Computed values

Task: estimate the r2SCAN meta-GGA result for Ruddlesden-Popper Ca$_3$Ti$_2$O$_7$.
Answer: one-dimensional r.m.s. amplitude of vibration of calcium atoms at 298 K 0.087 Å, one-dimensional r.m.s. amplitude of vibration of titanium atoms at 298 K 0.067 Å and one-dimensional r.m.s. amplitude of vibration of oxygen atoms at 298 K 0.084 Å

Task: estimate the r2SCAN meta-GGA result for Mg1 S1 Se1 Zn1 in P3m1, no. 156 (remark: signs depend on the cell's orientation).
Answer: ionic part of the EO coefficient r$_{22}$ 0.58 pm/V, ionic part of the EO coefficient r$_{13}$ 0.08 pm/V, ionic part of the EO coefficient r$_{51}$ -0.10 pm/V and ionic part of the EO coefficient r$_{33}$ 0.58 pm/V

Task: estimate the r2SCAN+rVV10 and HSE06 result for Ba2CrS4 in Pnma.
Answer: highest polar longitudinal optical phonon frequency 487 cm-1

Q: What does r2SCAN meta-GGA give for TiNb2Ge2 in P4/mbm?
A: The electronic density of states at the Fermi level N(E$_F$) is 0.27 per eV per atom.

Q: What does r2SCAN + SOC give for Al1 Ga1 Sb2 in I$\bar{4}$2d, no. 122 (remark: The undoped crystal's own electrons and holes change the coefficient by 10 μV/K or more up to 10¹⁸ per cm³ at 900 K, and the second set's often at heavier doping and lower temperature too. Those values hang on the gap, and on giving electrons and holes the same relaxation time. r2SCAN usually makes a gap too narrow. HSE06 gives these bands a gap of 1.23 eV)?
A: The intrinsic S at 600 K is -268 μV K⁻¹ and the intrinsic S at 900 K is -187 μV K⁻¹.

Task: estimate the r2SCAN meta-GGA result for Sc5Cu2Sb in I4/mcm.
Answer: number of electrons per f.u. not assigned to any atom 0.26

Q: What does PET-OMat-S+D3(BJ) (machine-learned potential) give for B3 Ga2 N6 Sc1 in P$\bar{6}$2m, no. 189 (remark: doubtful: it relaxed to a cell whose proportions differ from the given one's by over 8%)?
A: The average volume per atom is 13 Å3/atom.

Q: What does r2SCAN meta-GGA give for a (110) slab of Fe1 Mn3 in Pmmm, no. 47?
A: The vacuum work function is 4.5 eV.

Task: estimate the PET-OMAD-S (machine-learned potential) result for LaCu2GaGe in I4mm.
Answer: min. optical phonon freq. at Γ (imag. as negative) 39.71 cm-1

Task: estimate the r2SCAN meta-GGA result for La2Ir3Ga in R-3m.
Answer: per-atom electron population of the occupied Ga(4s) states 1.1, occupied Ga 4s band center relative to the Fermi level -7.56 eV, per-atom electron population of the occupied Ga(4p) states 2.2 and occupied Ga 4p band center relative to the Fermi level -3.43 eV

Task: estimate the r2SCAN+U result for CaMgMnO4F in C2/c.
Answer: paramagnetic Curie–Weiss temperature -3.3 K

Task: estimate the r2SCAN meta-GGA result for Fe2 Ni6 V1 in C2/m, no. 12.
Answer: m(V) -1.22 Bohr magnetons and m(Fe) 2.95 Bohr magnetons

Q: What does r2SCAN+rVV10 give for La2NI3 in C2/m?
A: The effective mass of electrons is 1.40 m0.

Task: estimate the r2SCAN meta-GGA result for a-Ge$_{36}$Se$_{45}$Te$_{19}$ (remark: a learned potential made the glass).
Answer: zero-frequency dielectric constant 13.605

Task: estimate the r2SCAN+rVV10 result for As1 F9 O1 S1 in Pnma, no. 62.
Answer: magnetization M 0.0 μ_B/atom

Task: estimate the r2SCAN meta-GGA result for kesterite CZGeSe.
Answer: u$_{rms}$,∥c(Cu, 298 K) 0.126 Å, rms vibrational amplitude of copper in a direction perpendicular to c at 298 K 0.127 Å, u$_{rms}$,∥c(Zn, 298 K) 0.113 Å, rms vibrational amplitude of zinc in a direction perpendicular to c at 298 K 0.115 Å, u$_{rms}$,∥c(Ge, 298 K) 0.090 Å and rms vibrational amplitude of germanium in a direction perpendicular to c at 298 K 0.092 Å

Q: What does r2SCAN+U+rVV10 give for CsCaCo2Cl8 in P-1?
A: The per-atom electron population of the occupied Cs(5p) states is 6.0, the occupied Cs 5p band centre relative to the VBM is -6.20 eV, the per-atom electron population of the occupied Co(3d) states is 7.1, the occupied Co 3d band centre relative to the VBM is -3.56 eV, the per-atom electron population of the occupied Cl(3p) states is 5.6 and the occupied Cl 3p band centre relative to the VBM is -1.82 eV.

Q: What does r2SCAN meta-GGA give for CuAlSnS4 in Imma (at 300 K)?
A: The wavenumber below which modes carry 50% of the heat in a polycrystal with 100 nm grains is 61 cm-1 and the wavenumber below which modes carry 90% of the heat in a polycrystal with 100 nm grains is 226 cm-1.

Q: What does r2SCAN+D4 give for inverse spinel diiron nickel tetraoxide in Imma, no. 74 (remark: with HSE06's ε∞)?
A: The NAC-corrected ω$_{max}$ at Γ is 697 cm-1.

Task: estimate the r2SCAN+rVV10 result for the hexagonal Co(0001)/AlSb(110) interface.
Answer: shortest distance across the interface 2.41 Å and dipole-induced potential shift at the interface 0.59 eV

Task: estimate the r2SCAN+rVV10 result for Ga4 S1 Se3 in C2/m, no. 12.
Answer: average volume per atom 24 Å3/atom

Task: estimate the HSE06 hybrid DFT result for Ba10 O20 Ru4 Ti1 in Fmm2, no. 42.
Answer: calculated VBM–CBM gap 0.0 eV

Task: estimate the r2SCAN meta-GGA result for Cr1 Pt6 Zr1 in P4/mmm, no. 123.
Answer: principal EFG component V$_{zz}$ at the Zr site -0.96 ×10²¹ V/m², Zr quadrupolar asymmetry parameter η$_Q$ 0.00, magnitude of the Zr quadrupole coupling constant 4.07 MHz, highest pure quadrupole resonance frequency of zirconium 1.22 MHz, principal EFG component V$_{zz}$ at the Cr site -2.04 ×10²¹ V/m² and Cr quadrupolar asymmetry parameter η$_Q$ 0.00

Task: estimate the r2SCAN with HSE06 band edges result for O vacancy in Ca6SnO8 in Fm-3m (site 24e at 0.22 0 0) (remark: further charges may be stable).
Answer: photoluminescence linewidth at 300 K for recombination of a valence-band hole with the defect in charge state +1 0.66 eV